First-principles data

BiBrF2 in Pmmn by r2SCAN+rVV10 => volume of the unit cell 164.3 Å³, number of atoms in the cell 8
Sr2BiSbO6 in R-3 by HSE => unit-cell volume (hexagonal axes) 441.9 Å³, number of atoms in the cell 30
Y4Sb3Te in Pmmm by r2SCAN+rVV10 => unit-cell volume (Z = 1) 235.1 Å³, volume per atom 29.39 Å³
SrCdO2 in Fd-3m by r²SCAN => unit cell volume (64 atoms) 951.7 Å³
WMoTe4 in P-6m2 by rev-vdW-DF2 => unit cell volume 152.5 Å³, number of atoms in the cell 6
neodymium scandate in Pnma by r²SCAN => unit-cell volume (20 atoms) 259.6 Å³
Ti2CS2 in I4/mmm by optB88-vdW => unit cell volume (Z = 2) 177.4 Å³
BaPbTe2 in R-3m by r2SCAN+rVV10 => cell volume V (hexagonal axes, 12 atoms) 465.5 Å³
Hg4Te3Se in P-43m by LDA => volume of the unit cell 257.8 Å³, number of atoms in the cell 8
NaLi3Zn2Ge2Se8 in P1 by GGA-PBEsol => unit cell volume 383.8 Å³, number of formula units Z 1
PtFe in R-3m by GGA-PBEsol (remark: not the ground state) => unit cell volume (hexagonal axes, 12 atoms) 160.3 Å³
InAl3N4 in Amm2 by BEEF-vdW => cell volume 191.3 Å³, number of formula units Z 2